| crystal | symmetry | functional | remark | result |
|---|---|---|---|---|
| hexagonal SmPt3Zn2 | P6/mmm, #191 | r2SCAN | - | volume of the unit cell (Z = 1) 104.9 Å³ |
| HfNiSi2 | P4/mmm | r2SCAN | - | volume of the unit cell 55.99 Å³; number of formula units Z 1; volume per atom 14.00 Å³ |
| orthorhombic CoO2 | Pnma, #62 | r2SCAN | - | volume of the unit cell 109.3 Å³; number of atoms in the cell 12; volume per atom 9.110 Å³ |
| TaNbC2 | Ama2 | PET-OMAD-S (machine-learned potential) | - | volume of the unit cell 362.4 Å³; number of formula units Z 8 |
| monoclinic ordered Hg0.25Zn0.75S0.5Se0.5 | Cm, #8 | Stillinger-Weber (force field) | - | volume of the unit cell 722.0 Å³; number of atoms in the cell 32; volume per atom 22.56 Å³ |
| tetragonal SnGeSi14 | P-4m2, #115 | PET-OMat-S (machine-learned potential) | - | volume of the unit cell 342.1 Å³; number of formula units Z 1 |
| rhombohedral ordered Cd0.75Hg0.25Te | R3m, #160 | r2SCAN | - | volume of the unit cell (hexagonal axes, 24 atoms) 847.5 Å³ |
| α-Cr2O3 | - | r2SCAN | not the ground state | volume of the unit cell (hexagonal axes) 292.3 Å³; number of formula units Z 6; volume per atom 9.742 Å³ |
| cubic ZnTiIrGa | F-43m, #216 | HSE06 | - | volume of the unit cell (16 atoms) 229.6 Å³; volume per atom 14.35 Å³ |
| cubic Er3InN | Pm-3m, #221 | MACE-MPA-0 (machine-learned potential) | - | volume of the unit cell (Z = 1) 108.7 Å³ |
| Bi2TiFeO6 | Amm2 | PBE | - | volume of the unit cell (20 atoms) 312.0 Å³ |
| trigonal CdHgSe2 | P3m1, #156 | PBEsol | - | volume of the unit cell 114.6 Å³; number of formula units Z 1 |